Calculated properties

1. Hf6CoGeSb in P-6: r2SCAN meta-GGA total spin moment per formula unit 0.00 μB